Computed values

Al$_2$Co$_3$Mn (P$\bar{3}$m1) was studied in r2SCAN, where its net magnetic moment equals 0.00 μB/atom. Within r2SCAN, Ba$_2$BN$_2$Br (R$\bar{3}$m) is found to have a net magnetic moment of 0.00 μB/atom. Within HSE06, NdY2O4Cl (P4/mmm) is found to have a net magnetic moment of 0.38 μB/atom. Within r2SCAN, Al$_5$ZnFe$_{10}$ (I422) is found to have a net magnetic moment of 0.00 μB/atom.